Computed values

We ran r2SCAN on Sc2TaNbC4 (P2/m) and found that its absorption cross section per particle volume (C_abs/V) for a small sphere immersed in water, 400 to 700 nm is 17 μm²/μm³ and its absorption cross section per particle volume (C_abs/V) for a small sphere immersed in water, 700 to 1350 nm is 6.3 μm²/μm³.